Calculations on CaGa<sub>2</sub>Se<sub>2</sub>Te<sub>2</sub> (Cccm) with DFT (PBEsol) (remark: doubtful) yield an average high-frequency dielectric constant of 9.299 and a direction-averaged n(0) of 3.050. With DFT (r2SCAN), we obtain for AgPN<sub>2</sub> (I-42d) an average high-frequency dielectric constant of 5.516, a direction-averaged n(0) of 2.349 and a refractive index difference n<sub>e</sub> − n<sub>o</sub> of -0.056. Calculations on BaO<sub>2</sub> (Cmcm) with DFT (LDA) yield an average high-frequency dielectric constant of 3.194 and a direction-averaged n(0) of 1.787. Measurements on BaO2 (I4/mmm) find a refractive index of 1.85 (at 589 nm, greatest principal value). With r2SCAN+D3(BJ), we obtain for RbNaMgO<sub>2</sub> (C2/c) (at 10 gigapascals) an average high-frequency dielectric constant of 2.864 and a direction-averaged n(0) of 1.692. Calculations on KTlTeSe<sub>4</sub> (Cm) ((001)-plane biaxial strain: +1.6%) with DFT (r2SCAN) (remark: doubtful) yield an average high-frequency dielectric constant of 9.305 and a direction-averaged n(0) of 3.050. Calculations on Sr<sub>4</sub>As<sub>2</sub>ClBr (P2/m) with r2SCAN+D4 yield an average high-frequency dielectric constant of 5.050 and a direction-averaged n(0) of 2.247. Calculations on Ge<sub>2</sub>TeS<sub>2</sub> (Cc) with DFT (PBEsol) yield an average high-frequency dielectric constant of 7.644 and a direction-averaged n(0) of 2.765. With DFT (PBEsol), we obtain for Ca<sub>2</sub>C<sub>4</sub>N<sub>4</sub>Se<sub>3</sub>S (P1) an average high-frequency dielectric constant of 4.189 and a direction-averaged n(0) of 2.047.